compound & symmetry & functional & MLIP vibrational entropy S_vib at 298 K [J/(mol K)] & lab value \\
\hline
monoclinic anhydrous calcium sulfate (CaSO4) & P2_1/c & a learned potential, harmonic, on a structure that the potential relaxed and DFT didn't & 108.0 & CaSO4 (insoluble form, Cmcm): standard entropy = 106.7 J/(mol K) (298 K) \\